Calculated properties

Q: What does HSE03 give for AlInMn₂ (P4/mmm) (remark: doubtful: the cells may differ in a second way, such as a distortion that only some of them made, so their differences needn't come from the stated change; another spin order may be lower)?
A: The total spin moment per formula unit is 6.95 μB.